First-principles data

| compound | space group | system | theory | remark | result |
|---|---|---|---|---|---|
| MgS | P63/m | - | r²SCAN+rVV10 | - | VB1–VB2 splitting 0.00 eV |
| C18H9F4NO2 | P-1, triclinic | - | r²SCAN+rVV10 shifted to the HSE06 gap | - | calculated absorption onset energy minus bandgap 0.03 eV; direct optical absorption onset E_onset at 10 μm⁻¹ 3.75 eV; coefficient of direct absorption for 589 nm light 0.00 per μm; η_max of an ideal 0.5 μm thick solar cell (direct transitions only) 7.6 % |
| glassy Ga–O (40 at.% Ga and 60 at.% O) | - | Nb incorporated on the Ga site (Nb_Ga), mean over sites | HSE06 | this method failed its lab check; a learned potential made the glass | transition level ε(2+/+) measured from the VBM 3.33 eV; transition level ε(2+/+) measured down from the CBM 0.41 eV; transition level ε(2+/0) measured from the VBM 3.53 eV; transition level ε(2+/0) measured down from the CBM 0.23 eV |
| BrF2GeNa | P2_1/m, monoclinic | - | HSE06 | - | calculated electronic band gap 4.71 eV |